Computed values

We ran a model fitted to full electron-phonon transport (PBEsol, on bands fitted to HSE06's) on rock-salt BaO [Fm-3m, no. 225] and found that its best power factor with electrons, as a mean over directions, by a model fitted to full matrix elements is 5.5 μW/(cm K²).